First-principles data

formula & space group & functional & net moment [μB/formula unit] \\
\hline
monoclinic Bi$_{3}$SbS$_{6}$ & P2$_{1}$/m, No. 11 & r2SCAN+rVV10 & 0.00 \\